EuSnSi3O9 (P-6c2) | r2SCAN | magnetic moment: 7.0 μB per formula unit
VZr2SSe5 (P3m1) | r2SCAN+D3(BJ) (remark: another spin order may be lower) | magnetic moment: 1.08 μB/formula unit
Cu2Co5 (Immm) | r2SCAN (remark: another spin order may be lower) | total magnetic moment: 9.18 μB per formula unit
cubic Mn3Ga (Fm-3m) | r2SCAN | magnetic moment: 0.00 μB per formula unit
RuInSr2O6 (P21/c) | r2SCAN | magnetic moment per formula unit: 0.00 μB
TlLiSe (Pnma) | r2SCAN | net magnetic moment: 0.00 μB/formula unit
Ni2Fe2Mn (R-3m) | HSE06 (remark: another spin order may be lower) | total magnetic moment: 11.84 μB per formula unit
Mn3Fe2TiP6O24 (P1) | r2SCAN+U | total magnetic moment: 11.00 μB per formula unit
K3VO8C (Cm) | r2SCAN | magnetic moment: 0.00 μB/formula unit
BeCsBN2 (Fmmm) | r2SCAN+rVV10 | total magnetic moment: 0.00 μB per formula unit
PtIrNiTi (Pmmm) | r2SCAN | magnetic moment per formula unit: 0.71 μB
Ho2SbO2 (I4/mmm) | r2SCAN (remark: 4f moments left out) | net moment: 0.00 μB/formula unit